Calculated properties

Task: estimate the r2SCAN+rVV10 result for K$_{6}$AtCl$_{5}$ (space group C2/m).
Answer: convex hull distance ΔE$_{hull}$ 26 meV per atom, density 2.61 g/cm³ and formation energy per atom including spin-orbit coupling -2.109 eV atom⁻¹

Task: estimate the DFT (r2SCAN) result for Fr$_{2}$Na$_{2}$IrO$_{4}$ (space group C2/m).
Answer: convex hull distance ΔE$_{hull}$ 6 meV per atom, density 7.25 g/cm³ and formation energy per atom including spin-orbit coupling -1.346 eV atom⁻¹

Q: What does DFT (r2SCAN) give for Zn$_{3}$GaRhO$_{6}$ (space group R3m)?
A: The convex hull distance ΔE$_{hull}$ is 32 meV per atom, the cohesive energy is 4.27 eV atom⁻¹ and the density is 6.27 g/cm³.

Task: estimate the r2SCAN+rVV10 result for Rb$_{2}$ReI$_{2}$Br$_{4}$ (space group I4/m).
Answer: convex hull distance ΔE$_{hull}$ 9 meV per atom, cohesive energy 3.14 eV atom⁻¹, density 4.98 g/cm³ and formation energy per atom including spin-orbit coupling -1.068 eV atom⁻¹

Task: estimate the r2SCAN+rVV10 result for Rb2HgGeBr6 (space group R-3).
Answer: convex hull distance ΔE$_{hull}$ 31 meV per atom, cohesive energy 2.68 eV atom⁻¹, density 4.71 g/cm³ and formation energy per atom including spin-orbit coupling -1.137 eV atom⁻¹

Q: What does r2SCAN+rVV10 give for RhIBr$_{2}$ (space group C2/m)?
A: The convex hull distance ΔE$_{hull}$ is 0.0 meV per atom, the cohesive energy is 3.05 eV atom⁻¹, the density is 5.77 g/cm³ and the formation energy per atom including spin-orbit coupling is -0.488 eV atom⁻¹.

Task: estimate the DFT (r2SCAN) result for RbV$_{2}$O$_{6}$H (space group C2/c).
Answer: convex hull distance ΔE$_{hull}$ 81 meV per atom, cohesive energy 5.18 eV atom⁻¹ and density 2.62 g/cm³

Task: estimate the DFT (r2SCAN) result for KDy(SO$_{4}$)$_{2}$·H$_{2}$O (space group P2$_{1}$/c) (remark: 4f levels left out).
Answer: convex hull distance ΔE$_{hull}$ 0.0 meV per atom and density 3.67 g/cm³

Task: estimate the r2SCAN+rVV10 result for C$_{28}$H$_{32}$B$_{2}$N$_{8}$O$_{2}$S$_{4}$U (space group P-1).
Answer: convex hull distance ΔE$_{hull}$ 216 meV per atom, cohesive energy 4.95 eV atom⁻¹, density 1.87 g/cm³ and formation energy per atom including spin-orbit coupling -0.202 eV atom⁻¹

Q: What does r2SCAN+rVV10 give for Cs$_{2}$NbSBr$_{5}$ (space group I4mm)?
A: The convex hull distance ΔE$_{hull}$ is 0.0 meV per atom, the cohesive energy is 3.64 eV atom⁻¹ and the density is 4.39 g/cm³.

Task: estimate the DFT (r2SCAN) result for LiBiZnO$_{4}$ (space group Imma).
Answer: convex hull distance ΔE$_{hull}$ 33 meV per atom, cohesive energy 3.78 eV atom⁻¹, density 6.66 g/cm³ and formation energy per atom including spin-orbit coupling -1.329 eV atom⁻¹

Q: What does DFT (r2SCAN) give for HgAt$_{2}$O$_{6}$ (space group P2$_{1}$)?
A: The convex hull distance ΔE$_{hull}$ is 0.0 meV per atom, the density is 8.65 g/cm³ and the formation energy per atom including spin-orbit coupling is -0.254 eV atom⁻¹.

Q: What does r2SCAN+rVV10 give for FrBr2 (space group I4/mmm)?
A: The convex hull distance ΔE$_{hull}$ is 30 meV per atom, the density is 4.77 g/cm³ and the formation energy per atom including spin-orbit coupling is -1.344 eV atom⁻¹.

Q: What does r2SCAN+rVV10 give for TlHgAlCl4 (space group C2/m)?
A: The convex hull distance ΔE$_{hull}$ is 92 meV per atom, the cohesive energy is 3.10 eV atom⁻¹, the density is 4.03 g/cm³ and the formation energy per atom including spin-orbit coupling is -1.331 eV atom⁻¹.

Task: estimate the r2SCAN+U result for Cs8Fe2O7 (space group P21/c).
Answer: convex hull distance ΔE$_{hull}$ 0.0 meV per atom and density 5.09 g/cm³

Q: What does r2SCAN+rVV10 give for SrCaAg$_{2}$Cl$_{6}$ (space group R3)?
A: The convex hull distance ΔE$_{hull}$ is 46 meV per atom, the cohesive energy is 3.78 eV atom⁻¹ and the density is 3.51 g/cm³.